crystal  symmetry  system  method  result
Nb₂B₃(010) [Cmcm] on top of HfO₂(111̄) [P2₁/c]  -  -  r2SCAN+rVV10  shortest interfacial contact distance 2.18 Å; interfacial dipole 0.235 eV
Sr₂AgBiO₆  P2₁/c, monoclinic  -  DFT (r2SCAN)  highest phonon frequency ω_max 669 1/cm; maximum longitudinal phonon frequency at the Gamma point 658 1/cm; average phonon wavenumber 292 1/cm; T_D derived from the average phonon frequency 561 K; largest phonon DOS gap 43 1/cm; ZPE 54.4 meV/atom
NbVW2  P4/mmm  -  LAK  mean atomic volume 16.2 A^3/atom
CuScS₂  Pnma, orthorhombic  evaluated at temperature T = 300 K  DFT (r2SCAN)  lattice heat conductivity 2.1 W/(m K); lattice contribution to thermal conductivity in the isotopically pure limit 2.1 W/(m K); lattice thermal conductivity including grain-boundary scattering (100 nm grains) 1.5 W/(m K); phonon thermal diffusivity D_ph 1.0 mm²/s; constant-volume volumetric heat capacity ρc_v 2.08 MJ/(m³ K); heat-capacity-weighted mean anharmonic linewidth relative to frequency (%) 4.3